Simulation summary

[r²SCAN+rVV10] C8H7NdO9 [P-1]: elastic stiffness constant C24 = 3.5 GPa, elastic stiffness constant C25 = 1.5 GPa, elastic stiffness constant C26 = -15.3 GPa, elastic stiffness constant C34 = 5.2 GPa, elastic stiffness constant C35 = -0.9 GPa, elastic stiffness constant C36 = -1.7 GPa
[r2SCAN] B6Th [No. 221]: modulus of rigidity = 127 GPa, tensile modulus = 315 GPa, Poisson's ratio = 0.24, theoretical density = 7.11 g cm⁻³, bulk modulus (K) = 204 GPa, AU = 1.8; vs experiment: density = 6.99 g/cm³ (cubic)
[HSE06] CeCl8Na2Np [No. 2]: calculated direct band gap = 3.47 eV
[r2SCAN] BaVN3 [Cmcm], at 16 GPa: lowest zone-center optical phonon frequency (negative if imaginary) = -407.2 1/cm